Calculated properties

1. CaPbTi2S6 (space group P4/mmm): DFT-PBEsol volume of the conventional unit cell (Z = 1) 206.4 Å³, volume per atom 20.64 Å³
2. LiEu2ZnIn2 (space group P-6m2): DFT-r2SCAN volume of the conventional unit cell (6 atoms) 157.2 Å³
3. TaTiN (space group P4/nmm): DFT-PBE volume of the conventional unit cell (Z = 2) 76.51 Å³
4. CuAu-ordered In0.5Ga0.5Sb (space group P-4m2): MACE-MPA-0+D3(BJ) (machine-learned potential) volume of the conventional unit cell (4 atoms) 126.5 Å³
5. PtAl4Ga (space group P4/mmm): DFT-HSE06 volume of the conventional unit cell (Z = 1) 106.3 Å³
6. CaMgAu2 (space group P4/mmm): DFT-PBEsol volume of the conventional unit cell 80.31 Å³, number of atoms in the cell 4
7. Zr4Ti4CuAg3 (space group Cm): DFT-r2SCAN volume of the conventional unit cell (24 atoms) 449.3 Å³, volume per atom 18.72 Å³
8. LaAg4In (space group Cmmm): DFT-PBEsol volume of the conventional unit cell 254.1 Å³, number of formula units Z 2, volume per atom 21.18 Å³
9. BaY2NiO5 (space group Immm): DFT-r2SCAN volume of the conventional unit cell (18 atoms) 245.2 Å³
10. ordered Cd0.5Hg0.5Se (space group P-4m2): MS2 volume of the conventional unit cell 115.9 Å³, number of atoms in the cell 4
11. zinc-blende WC: PET-OMat-S (machine-learned potential) volume of the conventional unit cell (Z = 4) 103.9 Å³, volume per atom 12.99 Å³
12. 2H-WS2: DFT (LDA) volume of the conventional unit cell (Z = 2) 103.2 Å³
13. A15 Nb3Ge: DFT-r2SCAN volume of the conventional unit cell 136.1 Å³, number of atoms in the cell 8
14. InGeP (space group P3m1): DFT-PBEsol volume of the conventional unit cell (Z = 1) 61.38 Å³
15. BaGa2As2O7 (space group Pnma): DFT-r2SCAN volume of the conventional unit cell (48 atoms) 809.3 Å³
16. Zr3Ni4Ge4 (space group Immm): DFT-r2SCAN volume of the conventional unit cell 329.3 Å³, number of formula units Z 2, volume per atom 14.97 Å³
17. Na2InBO4 (space group I-4): DFT-HSE06 volume of the conventional unit cell 190.4 Å³, number of formula units Z 2
18. Li2HgGeO4 (space group C2221): DFT-PBEsol volume of the conventional unit cell (32 atoms) 402.9 Å³
19. Tl2PtS2 (space group Immm): DFT-r2SCAN volume of the conventional unit cell (10 atoms) 246.0 Å³
20. TaV2MoO6 (space group R3): DFT-PBEsol (remark: doubtful: it relaxed to a cell whose proportions differ from the given one's by over 8%) volume of the conventional unit cell (hexagonal axes) 311.2 Å³, number of atoms in the cell 30
21. In3Ga2B2As7 (space group R3m): DFT-r2SCAN volume of the conventional unit cell (hexagonal axes, Z = 3) 948.6 Å³, volume per atom 22.59 Å³
22. MgI2 (space group P4_2/nmc): rVV10 volume of the conventional unit cell 238.7 Å³, number of atoms in the cell 6, volume per atom 39.79 Å³
23. CuZnHgBSe4 (space group I-4): DFT-HSE06 volume of the conventional unit cell (16 atoms) 337.4 Å³
24. MgGa2Zn2 (space group I4/mmm): MACE-MPA-0 (machine-learned potential) volume of the conventional unit cell (Z = 2) 182.9 Å³
25. Pd5Al6 (space group Immm): DFT-r2SCAN volume of the conventional unit cell 328.7 Å³, number of formula units Z 2
26. Na2YInSe4 (space group P2/m): DFT-PBEsol volume of the conventional unit cell 195.7 Å³, number of atoms in the cell 8
27. RbMn3O6 (space group P2/m): DFT-r2SCAN volume of the conventional unit cell 262.8 Å³, number of atoms in the cell 20, volume per atom 13.14 Å³
28. SnSi2 (space group Imma): GFN1-xTB (tight binding) volume of the conventional unit cell 223.0 Å³, number of atoms in the cell 12
29. Zr2Mo3Si4 (space group Pnma): DFT-r2SCAN volume of the conventional unit cell (36 atoms) 562.0 Å³
30. Cs2NbO3F (space group Cmc2_1): r2SCAN+rVV10 volume of the conventional unit cell (Z = 4) 509.6 Å³
31. K2NiF4-type Sr2SnO4 (space group I4/mmm): MACE-MPA-0+D3(BJ) (machine-learned potential) volume of the conventional unit cell 209.8 Å³, number of atoms in the cell 14
32. Ag3AsSe4 (space group Pmn2_1): r2SCAN+rVV10 volume of the conventional unit cell 393.4 Å³, number of formula units Z 2